Crystal  Space group  Theory  Result
WAgSbO6  P-31c, No. 163  r2SCAN shifted to the HSE06 gap  refractive index for 589 nm light polarised normal to the c axis 2.44; refractive index at 589 nm for light polarized along c 2.24
VAlCa2O6  C2/m, No. 12  r2SCAN shifted to the HSE06 gap  refractive index at 3° from [001] at a wavelength of 589 nm 2.52; refractive index n along [010] at λ = 589 nm 2.53; n (λ = 589 nm, E nearly ⊥ bc) 2.53
PaHg3Se2F6  C2/m, No. 12  r2SCAN+rVV10 shifted to the HSE06 gap  refractive index at 8° from [001] at a wavelength of 589 nm 2.21; refractive index n along [010] at λ = 589 nm 2.41; n (λ = 589 nm, E nearly ⊥ bc) 2.82
Mo2InYO8  P-3m1, No. 164  r2SCAN+U shifted to the HSE06 gap  refractive index for 589 nm light polarised normal to the c axis 1.99; refractive index at 589 nm for light polarized along c 2.01
VTiSe2I2  Imm2, No. 44  r2SCAN+rVV10 shifted to the HSE06 gap  a-axis refractive index at 589 nm 3.58; refractive index n along [010] at λ = 589 nm 3.17; refractive index at 589 nm for light polarized along c 3.05
C14H14Cl2N4Pb  P2/c  r2SCAN+rVV10 shifted to the HSE06 gap  refractive index n along [010] at λ = 589 nm 1.82; refractive index at 21° from [001] at a wavelength of 589 nm 1.88; refractive index for 589 nm light polarised at an angle of 14° to the a-axis 2.17
(NH4)2InF5  C2/c  r2SCAN+rVV10 shifted to the HSE06 gap  refractive index n along [010] at λ = 589 nm 1.43; refractive index for 589 nm light polarised at an angle of 12° to the a-axis 1.44; refractive index at 17° from [001] at a wavelength of 589 nm 1.45
FeFrF3  C2/m, No. 12  r2SCAN+U shifted to the HSE06 gap  refractive index n along [010] at λ = 589 nm 1.62; refractive index for 589 nm light polarised at an angle of 10° to the a-axis 1.62; refractive index at 38° from [001] at a wavelength of 589 nm 1.64